Simulation summary

[r2SCAN shifted to the HSE06 gap + SOC] Cs4PbGe3Cl12 (Im-3m): absorption coefficient at 589 nm from direct transitions = 5.2 per μm, theoretical maximum power conversion efficiency of a 0.5 μm thick solar cell from direct absorption = 27.9 %
[r2SCAN+rVV10 shifted to the HSE06 gap] Fr2AuAsCl6 (Fm-3m): absorption coefficient at 589 nm from direct transitions = 0.00 per μm, theoretical maximum power conversion efficiency of a 0.5 μm thick solar cell from direct absorption = 4.4 %
[r2SCAN shifted to the HSE06 gap] LiZrCoSn (F-43m): absorption coefficient at 589 nm from direct transitions = 0.00 per μm, theoretical maximum power conversion efficiency of a 0.5 μm thick solar cell from direct absorption = 11.7 %